Computed values

## InGa₃Al₂N₆ (P3m1)
PBEsol results
cell volume V (Z = 1): 140.5 Å³

## KAlHf₂O₆ (Amm2)
LDA results
cell volume V: 340.4 Å³
number of atoms in the cell: 20
volume per atom: 17.02 Å³

## InGaBi₂O₈ (P1̄)
MACE-MPA-0 (machine-learned potential) results
cell volume V: 160.4 Å³
number of formula units Z: 1
volume per atom: 13.37 Å³

## LaTcGe (P4/nmm)
r2SCAN results
cell volume V: 136.2 Å³
number of formula units Z: 2
volume per atom: 22.70 Å³